Computed values

orthorhombic Bi2SnBa2 (Immm); MACE-MPA-0 (machine-learned potential) (remark: without LO-TO splitting); top zone-centre optical mode: 97 1/cm
Pb4CGe3 (P-4m2); MACE-MPA-0 (machine-learned potential) (remark: without LO-TO splitting); top zone-centre optical mode: 340 1/cm
triclinic ZnRb2P2Se6 (P-1); r2SCAN+rVV10 (remark: without LO-TO splitting); top zone-centre optical mode: 507 1/cm
tetragonal Cu4Ni (I4/m), +2.4% biaxial strain in the (001) plane, other dimensions held; EAM (force field) (remark: without LO-TO splitting); top zone-centre optical mode: 218 1/cm
monoclinic AlGaInSb3 (Cc); DFT (r2SCAN) (remark: without LO-TO splitting); top zone-centre optical mode: 311 1/cm
orthorhombic AuRbO2 (Cmcm); DFT (r2SCAN) (remark: without LO-TO splitting); top zone-centre optical mode: 605 1/cm
tetragonal Zn2CuRu (P4/mmm); DFT-PBEsol (remark: without LO-TO splitting); top zone-centre optical mode: 268 1/cm
MgTe (Fm-3m), at 1 GPa; DFT (r2SCAN) (remark: without LO-TO splitting); top zone-centre optical mode: 156 1/cm [measured: MgTe (phase not stated) at ambient pressure: zone-centre TO phonon = 235 cm⁻¹ (300 K, Raman spectroscopy)]
rhombohedral Al3Ga2P2Sb3 (R3m), at 1.5 GPa; hybrid DFT (HSE06) (remark: without LO-TO splitting); top zone-centre optical mode: 397 1/cm
orthorhombic SiSnGe2O8 (Imm2); DFT-PBEsol (remark: without LO-TO splitting); top zone-centre optical mode: 849 1/cm
rhombohedral MgSe2 (R-3m), +2.4% biaxial strain in the (0001) plane; DFT (r2SCAN) (remark: without LO-TO splitting); top zone-centre optical mode: 282 1/cm
trigonal Ga2B4As3Sb3 (P3m1); PET-MAD-S 1.6 (machine-learned potential) (remark: without LO-TO splitting); top zone-centre optical mode: 647 1/cm
monoclinic GaAlCuS3Br (Cm), +1.5% shear strain between [001] and [010]; DFT-PBEsol (remark: without LO-TO splitting); top zone-centre optical mode: 449 1/cm
tetragonal AlIn2NSb2 (I-4m2); MACE-MPA-0 (machine-learned potential) (remark: without LO-TO splitting); top zone-centre optical mode: 346 1/cm
hexagonal AlTi4C2Se (P-6m2); PET-MAD-S 1.6 (machine-learned potential) (remark: without LO-TO splitting); top zone-centre optical mode: 599 1/cm
tetragonal Ga3Ru (P42/mnm); DFT (r2SCAN) (remark: without LO-TO splitting); top zone-centre optical mode: 315 1/cm